Computed values

Crystal	Space group	Theory	ε″ (interband, 3 eV)	ε″ (interband, 5 eV)
Cu2TiIn	P6_3/mmc, No. 194	DFT (r2SCAN)	14	11
YPd4In2Al	R-3m, No. 166	DFT (r2SCAN)	8.5	5.6